Simulation summary

rock-salt indium monoselenide was studied in DFT-LDA, where its cell volume V equals 193.9 Å³ and its number of formula units Z equals 4.
ordered Ge0.5Si2.5C (Pmm2, orthorhombic) was studied in DFT (PBE), where its unit cell volume equals 121.5 Å³, its number of atoms in the cell equals 8 and its volume per atom equals 15.19 Å³.
Within r2SCAN meta-GGA, the lutetium bismuth fluoride LuBiF6 (Pmn2_1, orthorhombic) is found to have a volume of the conventional unit cell of 207.0 Å³ and a number of formula units Z of 2.
the titanium tantalum aluminum carbide Ti3TaAl2C2 (P-3m1, trigonal) was studied in DFT (PBEsol), where its unit-cell volume (16 atoms) equals 220.1 Å³.
rhombohedral Sb (R-3m) was studied in r²SCAN+D3(BJ), where its unit-cell volume (hexagonal axes) equals 182.9 Å³, its number of atoms in the cell equals 6 and its volume per atom equals 30.48 Å³.
Within r²SCAN+rVV10, LiAlO2 (P41212) is found to have a cell volume (16 atoms) of 164.8 Å³.
Within TPSS, CdZnTe2 (P3m1) is found to have a cell volume (4 atoms) of 130.0 Å³.
Within HSE06 hybrid DFT, the rubidium lead chloride Rb2PbCl4 (C2/m, monoclinic) (remark: doubtful: it relaxed to a cell whose proportions differ from the given one's by over 8%) is found to have a volume of the unit cell of 482.1 Å³ and a number of formula units Z of 2.